When Ca5Al2Bi6 (space group Pbam, no. 55) is calculated with ab initio molecular dynamics (r²SCAN, at a learned potential's melting point) (remark: with its light atoms made heavier), the mean atomic D_liq at the calculated T_m (ab initio MD) is 1.3 10⁻⁵ cm²/s.